{"compound": "MgHg2Be2Se5", "space_group": "I-4m2", "method": "HSE", "atomic volume [Å3/atom]": 23}
{"compound": "BAs", "system": "F migration by the interstitial mechanism, zinc-blende, charge -1", "method": "HSE", "remark": "this method missed its lab check", "barrier to long-range migration in 3D [eV]": 0.89}
{"compound": "VCu5Al2", "space_group": "P4/mmm", "method": "r²SCAN", "magnetic moment [Bohr magnetons per atom]": 0.0}
{"compound": "La4CTe2S", "space_group": "P2/m", "method": "r²SCAN+rVV10", "(ρλ)_max (worst transport axis) [×10⁻¹⁶ Ω m²]": 72.2}
{"compound": "Ag1 Al1 S1 Te1", "space_group": "#9", "system": "electrons", "method": "r²SCAN + SOC", "S (900 K, doping 1e+18 cm⁻³) [uV/K]": -429, "S (900 K, doping 1e+19 cm⁻³) [uV/K]": -239, "S (900 K, doping 1e+20 cm⁻³) [uV/K]": -105}
{"compound": "Pt1 Sb1 Sr1", "space_group": "#187", "method": "r²SCAN+rVV10", "shortest Pt–Sb bond length [Å]": 2.61, "shortest Sr–Pt bond length [Å]": 3.45}
{"compound": "ordered inverse spinel dimagnesium titanate", "system": "migration of the magnesium vacancy, ion charge: 2, path: the easiest", "method": "HSE06 on a learned potential's paths", "migration barrier E_m [eV]": 0.80}
{"compound": "As1 La1 Pd1", "space_group": "#216", "method": "r²SCAN", "CBM effective mass [m0]": 0.50}
{"compound": "Co4 Ga1 La4", "space_group": "#12", "method": "r²SCAN", "formation energy per atom [eV atom⁻¹]": -0.1}
{"compound": "Ge1 O5 Pb3", "space_group": "#4", "method": "r²SCAN + SOC", "valence-band spin splitting Δ_v [meV]": 19, "valence-band spin-splitting coefficient α [eV Å]": 0.16, "CB spin splitting [meV]": 13, "spin-splitting parameter α of the conduction band [eV Å]": 0.17}
{"compound": "cobalt sesquioxide", "space_group": "#148", "method": "r²SCAN+U shifted to the HSE06 gap", "photon energy at which the direct absorption coefficient reaches 1 μm⁻¹ [eV]": 3.33, "theoretical onset–gap separation (E_onset − E_gap) [eV]": 0.25, "photon energy at which the direct absorption coefficient reaches 10 μm⁻¹ [eV]": 3.46, "direct contribution to the absorption coefficient at 589 nm [per μm]": 0.00, "limiting efficiency of a 0.5-micrometre-thick solar cell based on the direct absorption spectrum [%]": 1.9}
{"compound": "Al5 Fe4 Ru1", "space_group": "#123", "method": "r²SCAN", "B_0 [GPa]": 147}
{"compound": "In2Si2O7", "space_group": "Fd-3m", "system": "holes", "method": "HSE06 + SOC", "S (600 K, doping 1e+18 cm⁻³) [uV/K]": 828, "S (600 K, doping 1e+19 cm⁻³) [uV/K]": 630, "S (600 K, doping 1e+20 cm⁻³) [uV/K]": 432, "S (600 K, doping 1e+21 cm⁻³) [uV/K]": 233}
{"compound": "antiperovskite Mn3PtN", "space_group": "Pm-3m", "system": "(100) surface, ending in Mn2N over MnPt", "method": "r²SCAN", "electron work function [eV]": 3.5}
{"compound": "Co2 Cu3 Ni2", "space_group": "#44", "system": "uniaxial strain ∥ [001]: -1.5%, transverse dimensions constant", "method": "HSE", "theoretical energy gap [eV]": 0.0}
{"compound": "Cs1 Ge1 S3 Sc1", "space_group": "#11", "method": "r²SCAN+rVV10 shifted to the HSE06 gap", "refractive index at 17° from [001] at a wavelength of 589 nm": 2.49, "index of refraction at 41° to the a-axis for a wavelength of 589 nm": 2.85, "refractive index for 589 nm light polarised parallel to the b-axis": 3.35}